Computed values

According to r2SCAN+rVV10, RbBaNbSe$_{4}$ (#11) has a size of the Ba NMR quadrupolar coupling C$_{Q}$ of 31.6 MHz, a highest-frequency Ba NQR line of 17.8 MHz, an EFG V$_{zz}$ (Nb) of -3.40 ×10²¹ V/m², a Nb quadrupolar asymmetry parameter η$_{Q}$ of 0.35, a size of the Nb NMR quadrupolar coupling C$_{Q}$ of 26.3 MHz and a highest-frequency Nb NQR line of 4.35 MHz.

At the r2SCAN with HSE06 band edges level, $\mathrm{V_{O}}$ in La(CO$_{3}$)F (lanthanum fluorocarbonate) (#189) (site 3g at 0.42 0 0.5) (remark: The perfect crystal gains by a distortion that a defect or a carrier set off in another calculation, so it is probably unstable at 0 K, and these numbers are for the undistorted form) shows a no. of unpaired e⁻ (charge +2) of 0.00, a no. of unpaired e⁻ (charge +1) of 1, a no. of unpaired e⁻ (charge 0) of 0.00, a no. of unpaired e⁻ (charge -1) of 1 and a no. of unpaired e⁻ (charge -2) of 0.00.

At the LDA level, neutral $\mathrm{V_{Os}}$ in cubic BaOsO$_{3}$ (35-atom cell, from the pure elements) (remark: doubtful) shows a formation energy E$_{f}$ of -1.65 eV.

At the r²SCAN level, ZrRhPdSn (F-43m) shows an absorption cross section per particle volume (C$_{abs}$/V) for a small sphere immersed in water, 400 to 700 nm of 11 μm²/μm³ and an absorption cross section per particle volume (C$_{abs}$/V) for a small sphere immersed in water, 700 to 1350 nm of 7.0 μm²/μm³.

At the r²SCAN level, Cu2AsSeS2 (Cmc21) shows a plasma frequency ω$_{p}$ of 2.28 eV, a Fermi-surface rms average of v$_{F}$ of 2.68 ×10⁵ m/s, a product of resistivity and mean free path of 26.7 ×10⁻¹⁶ Ω m², a lowest free-carrier plasma energy of 1.88 eV, a largest principal value of ω$_{p}$ of 2.88 eV and a product of resistivity and electron mean free path along the most favourable axis of 17.4 ×10⁻¹⁶ Ω m².

At the HSE level, K3Pb2TaS6 (C2/m) shows a theoretical electronic band gap of 1.81 eV.

According to r²SCAN, Sc2PdGa2 (P4/mbm) (remark: metallic, and in good metals electrons carry most of the heat) has a bulk-to-shear modulus ratio of 1.97, a longitudinal sound velocity of 5.30 km s⁻¹, a transverse sound velocity of 2.92 km s⁻¹, an average acoustic velocity of 3.25 km s⁻¹, a Θ$_{D}$ of 369 K and a theoretical minimum κ$_{L}$ of 0.90 W m⁻¹ K⁻¹.

According to r²SCAN, Ca6ZnGa5 (Cmmm) has a n(Zn 3d) per atom summed over filled states of 10, a DOS-weighted average of E − E$_{F}$ over occupied Zn 3d states of -7.25 eV, a n(Ga 4s) per atom summed over filled states of 1.6, a DOS-weighted average of E − E$_{F}$ over occupied Ga 4s states of -5.83 eV, a n(Ga 4p) per atom summed over filled states of 2.8 and a DOS-weighted average of E − E$_{F}$ over occupied Ga 4p states of -1.42 eV.

At the HSE level, interstitial Al in α-Si3N4 (P31c) (remark: further charges may be stable) shows a zero-phonon line for electron capture in charge state +2 of 3.76 eV, a Franck–Condon shift for electron capture at charge +2 of 1.20 eV, a luminescence band maximum for radiative capture of an electron by the defect with charge +2 of 2.57 eV and a photoluminescence linewidth at 300 K for recombination of a conduction-band electron with the defect in charge state +2 of 0.70 eV.

At the r²SCAN level, Sc$_{6}$CN$_{2}$S$_{3}$ (#12) shows an EFG V$_{zz}$ (C) of 0.18 ×10²¹ V/m², a C quadrupolar asymmetry parameter η$_{Q}$ of 0.05 and an EFG V$_{zz}$ (N) of 0.03 ×10²¹ V/m².

According to r²SCAN, V$_{3}$Mo$_{2}$Pd (#123) has a ħω_p (intraband, unscreened) of 3.52 eV, a smallest principal value of unscreened ħω_p of 2.50 eV, a first (lowest) plasmon energy of 11.55 eV, a plasmonic figure of merit −ε′/ε″ at 633 nm of 0.36, a percentage of solar radiation absorbed by an opaque slab of 33 % and a fraction of daylight transmitted by a 10-nm-thick film of 16 %.

At the PET-MAD-S 1.6 (machine-learned potential) level, CdSrBiAsO$_{6}$ (#146) shows a lowest optical-branch frequency at the BZ center (negative for an imaginary mode) of 95.45 1/cm.

According to r²SCAN, a nearest-neighbor $\mathrm{Mg_{In}}$–$\mathrm{Be_{In}}$ pair in ZB indium phosphide has a binding energy of the complex (positive if bound) for $\mathrm{Be_{In}}^{-1}$ + $\mathrm{Mg_{In}}^{-1}$ ⇌ ($\mathrm{Be_{In}}$–$\mathrm{Mg_{In}}$)$^{-2}$ of -0.29 eV.

According to HSE06 + SOC, free carriers (electrons) in α-thorium pyrophosphate has a Seebeck coefficient α for a doping density of 1e+18/cm³ at 900 K of -551 uV/K, a Seebeck coefficient α for a doping density of 1e+19/cm³ at 900 K of -354 uV/K, a Seebeck coefficient α for a doping density of 1e+20/cm³ at 900 K of -168 uV/K and a Seebeck coefficient α for a doping density of 1e+21/cm³ at 900 K of -31 uV/K.

At the r²SCAN level, W2RuB2 (Immm) shows a size of the spin moment per ruthenium atom with spin-orbit interaction included of 0.24 μ_B.

At the r2SCAN-L level, CdYSn$_{2}$ (#123) shows a theoretical electronic band gap of 0.00 eV.